{"formula": "In1 Mg2 O6 Sb1", "sg": "#146", "xc": "G0W0 with the Bethe-Salpeter equation (from r²SCAN)", "remark": "estimated for the indirect exciton, with the direct one at 4.56 eV", "computed G0W0+BSE optical gap [eV]": 4.45}
{"formula": "ScInS3", "sg": "I41/amd", "xc": "G0W0 with the Wannier-Mott model (from r²SCAN)", "remark": "with the binding by the Wannier-Mott model", "computed G0W0+BSE optical gap [eV]": 2.71, "lowest direct exciton energy (G0W0+BSE) [eV]": 2.73}